With r²SCAN with independent particles and G0W0's gap, at 589 nm, we obtain for Cs2Cd3Nb2S9 (space group P1) (gap: G0W0, wavelength: 589, thickness: 500) a sub-direct-gap refractive index n(589 nm) of 2.21 and an optical birefringence at λ = 589 nm (provided ħω is below the direct bandgap) of 0.049.